Calculated properties

Ruddlesden-Popper Sr2CoO4 was studied in r2SCAN, where its volume of the unit cell (Z = 2) equals 178.6 Å³.

tetragonal LaSc2In2Ga (I4/mmm) was studied in r²SCAN+SOC, where its volume of the conventional unit cell (24 atoms) equals 570.4 Å³.

Within PET-OMAD-S (machine-learned potential), TaNbW2S8 (Cmmm) is found to have a volume of the conventional unit cell of 452.4 Å³, a number of formula units Z of 2 and a volume per atom of 18.85 Å³.

Within PBE+D3(BJ), zinc-blende aluminum arsenide (F-43m) is found to have a unit cell volume (8 atoms) of 183.3 Å³.